SCAN run on WCl6 in R-3 finished: unit-cell parameter a = 6.189 angstrom, unit-cell edge length c = 16.832 angstrom; vs measured: a = 6.088, c = 16.68 Å (α)
r2SCAN+rVV10 run on RbNaPuS3 in P21/m finished: magnetic moment = 0.67 μ_B/atom
hybrid DFT (HSE06) run on monoclinic O₅PbSiTi in C2/c finished: calculated minimum direct band gap = 3.25 eV, calculated band gap including spin-orbit coupling = 3.17 eV, calculated minimum direct band gap with spin-orbit coupling = 3.22 eV
r2SCAN+rVV10 run on orthorhombic CsCuS₂TeZr in Cmcm finished: optical absorption per unit volume of a small spherical particle in water between 400 and 700 nm = 13 μm²/μm³, optical absorption per unit volume of a small spherical particle in water between 700 and 1350 nm = 1.1 μm²/μm³